{"compound": "V2O3(SeO3)2", "space_group": "P2_1/c, No. 14", "system": "S dopant on an O site (S_O), site 4e at 0.06 0.54 0.84", "method": "DD-RSH-CAM", "remark": "further charges may be stable", "(+4/+2) transition level above the valence band [eV]": 2.28, "(+4/+2) transition level below the conduction band [eV]": 2.38, "(+2/0) transition level above the valence band [eV]": 2.47, "(+2/0) transition level below the conduction band [eV]": 2.19}